Calculated properties

AuHgKSe2 (P2/c)
functional: r2SCAN+rVV10
conduction-band density-of-states effective mass: 0.98 m0
effective conduction band density of states (300 K): 2.4e+19 per cm³
E_CB2 − E_CB1: 0.00 eV
hole effective mass mh*: 0.71 m0
mdh*: 0.71 m0
Nv at 300 K: 1.5e+19 per cm³

CaF6Rh (P312)
functional: r2SCAN
conduction-band density-of-states effective mass: 14 m0
effective conduction band density of states (300 K): 1.3e+21 per cm³
spacing of the two lowest conduction bands in the spin channel of the CBM: 2.23 eV
hole effective mass mh*: 25 m0
mdh*: 20 m0
Nv at 300 K: 2.3e+21 per cm³

O3SiSn (R-3)
functional: r2SCAN+rVV10
conduction-band density-of-states effective mass: 3.5 m0
effective conduction band density of states (300 K): 1.6e+20 per cm³
E_CB2 − E_CB1: 1.59 eV
hole effective mass mh*: 0.45 m0
mdh*: 0.44 m0
Nv at 300 K: 7.3e+18 per cm³

C8H21O4PS (P-1)
functional: r2SCAN+rVV10
conduction-band density-of-states effective mass: 2.7 m0
effective conduction band density of states (300 K): 1.1e+20 per cm³
E_CB2 − E_CB1: 0.41 eV
mdh*: 19 m0
Nv at 300 K: 2.1e+21 per cm³
energy separation between the two highest valence bands: 0.01 eV

CeCl6Rb2 (P-3m1)
functional: r2SCAN+rVV10
conduction-band density-of-states effective mass: 39 m0
effective conduction band density of states (300 K): 6.2e+21 per cm³
E_CB2 − E_CB1: 0.16 eV
hole effective mass mh*: 2.9 m0
mdh*: 4.9 m0
Nv at 300 K: 2.7e+20 per cm³

La2Rb2S6Ti (C2/m)
functional: r2SCAN+rVV10
conduction-band density-of-states effective mass: 3.6 m0
effective conduction band density of states (300 K): 1.7e+20 per cm³
E_CB2 − E_CB1: 0.03 eV
hole effective mass mh*: 2.2 m0
mdh*: 3.5 m0
Nv at 300 K: 1.7e+20 per cm³

LiMnF4·H2O (Pnma)
functional: r2SCAN+U
conduction-band density-of-states effective mass: 8.4 m0
effective conduction band density of states (300 K): 6.1e+20 per cm³
spacing of the two lowest conduction bands in the spin channel of the CBM: 0.00 eV
absolute energy difference between the majority- and minority-spin conduction band edges: 1.89 eV
hole effective mass mh*: 4.1 m0
mdh*: 2.9 m0

F6Na2V (C2/m)
functional: r2SCAN+U
conduction-band density-of-states effective mass: 18 m0
effective conduction band density of states (300 K): 1.9e+21 per cm³
spacing of the two lowest conduction bands in the spin channel of the CBM: 0.00 eV
absolute energy difference between the majority- and minority-spin conduction band edges: 0.74 eV
hole effective mass mh*: 13 m0
mdh*: 7.0 m0

CsH2PO4 (P21)
functional: r2SCAN
conduction-band density-of-states effective mass: 0.48 m0
effective conduction band density of states (300 K): 8.3e+18 per cm³
E_CB2 − E_CB1: 1.69 eV
hole effective mass mh*: 8.4 m0
mdh*: 9.1 m0
Nv at 300 K: 6.9e+20 per cm³

F5NaTi (C2/c)
functional: r2SCAN
conduction-band density-of-states effective mass: 18 m0
effective conduction band density of states (300 K): 1.9e+21 per cm³
E_CB2 − E_CB1: 0.10 eV
hole effective mass mh*: 10 m0
mdh*: 9.0 m0
Nv at 300 K: 6.7e+20 per cm³

tavorite lithium manganese hydroxyphosphate
functional: r2SCAN+U
conduction-band density-of-states effective mass: 3.2 m0
effective conduction band density of states (300 K): 1.4e+20 per cm³
spacing of the two lowest conduction bands in the spin channel of the CBM: 1.14 eV
hole effective mass mh*: 6.6 m0
mdh*: 8.7 m0
Nv at 300 K: 6.4e+20 per cm³

CsLiPr2S4 (Cmcm)
functional: r2SCAN+rVV10
conduction-band density-of-states effective mass: 0.73 m0
effective conduction band density of states (300 K): 1.6e+19 per cm³
E_CB2 − E_CB1: 0.01 eV
hole effective mass mh*: 1.7 m0
mdh*: 3.4 m0
Nv at 300 K: 1.6e+20 per cm³

CrO12Y6 (R-3)
functional: r2SCAN
conduction-band density-of-states effective mass: 12 m0
effective conduction band density of states (300 K): 1.1e+21 per cm³
E_CB2 − E_CB1: 0.00 eV
hole effective mass mh*: 3.7 m0
mdh*: 10 m0
Nv at 300 K: 8.5e+20 per cm³

Cs5IF4 (C2/m)
functional: r2SCAN+rVV10
conduction-band density-of-states effective mass: 0.46 m0
effective conduction band density of states (300 K): 7.8e+18 per cm³
E_CB2 − E_CB1: 1.11 eV
hole effective mass mh*: 1.4 m0
mdh*: 5.9 m0
Nv at 300 K: 3.6e+20 per cm³

CuO14S2Te2Y2 (P-1)
functional: r2SCAN
conduction-band density-of-states effective mass: 19 m0
effective conduction band density of states (300 K): 2.1e+21 per cm³
spacing of the two lowest conduction bands in the spin channel of the CBM: 2.08 eV
mdh*: 18 m0
Nv at 300 K: 1.9e+21 per cm³
energy offset ΔE to the next same-spin valence band: 0.29 eV

Mg2N4ReSr (Pmn2_1)
functional: r2SCAN
conduction-band density-of-states effective mass: 6.1 m0
effective conduction band density of states (300 K): 3.8e+20 per cm³
spacing of the two lowest conduction bands in the spin channel of the CBM: 0.00 eV
hole effective mass mh*: 4.3 m0
mdh*: 8.2 m0
Nv at 300 K: 5.9e+20 per cm³